Ag₄In₇Sn (P4̄3m, cubic) / PBE / cell volume: 299.2 Å³ / number of atoms in the cell: 12
rhombohedral GdOF / HSE06 / cell volume (hexagonal axes, 18 atoms): 250.0 Å³
Tl₂LaLuS₄ (C2/m, monoclinic) / PBE / cell volume (Z = 2): 443.0 Å³ / volume per atom: 27.69 Å³
Ba₂Ni₂Si₃Ge (Pm, monoclinic) / PET-OMat-S (machine-learned potential) / cell volume: 167.0 Å³ / number of formula units Z: 1 / volume per atom: 20.88 Å³
Sr2MnZnO2Se2 (Cm) / HSE06 / cell volume (Z = 2): 339.8 Å³
Er2Si2O7 (C2/m) / r2SCAN / cell volume (22 atoms): 279.8 Å³
SrSn2Te3 (P-3m1) / B3PW91 / cell volume (6 atoms): 207.8 Å³ / volume per atom: 34.64 Å³
K₂CaCdSb₂ (P4̄m2, tetragonal) / r2SCAN+rVV10+SOC / cell volume (Z = 1): 203.9 Å³
Sn₁₅GeS₃₂ (R3̄m, rhombohedral) / r2SCANh / cell volume (hexagonal axes): 3351 Å³ / number of formula units Z: 3 / volume per atom: 23.27 Å³
PbRhO₃ (Fd3̄m, cubic) / r2SCAN / cell volume: 1049 Å³ / number of formula units Z: 16 / volume per atom: 13.11 Å³
rhombohedral ZnIn2S4 (R3m) / PET-OMAD-S+D3(BJ) (machine-learned potential) / cell volume (hexagonal axes, Z = 3): 455.5 Å³ / volume per atom: 21.69 Å³
NbAl₆ (C2/m, monoclinic) / r2SCAN / cell volume (14 atoms): 228.7 Å³